First-principles data

At the HSE level, Ag₉Si₂O₈(NO₃) (P1) shows a calculated Eg (direct) of 1.61 eV and a bandgap calculated with spin–orbit coupling (SOC) of 1.50 eV. At the LAK level, TiTaO₄ (I4̄m2) (under biaxial strain of +1.6% in the (001) plane) shows a net spin moment of 0.1 μB/atom. According to r²SCAN, MgZn₅Ga₂ (Immm) has a ρλ along the worst axis of 13.0 ×10⁻¹⁶ Ω m². At the r2SCAN+rVV10 with HSE06 band edges level, Al at the Mg position in MgHg₂S₃ (Cmc2₁) (under the most favorable growth conditions for the defect) shows a formation energy at the VBM for charge state +1 of -1.48 eV and a formation energy at the VBM for charge state 0 of 0.26 eV.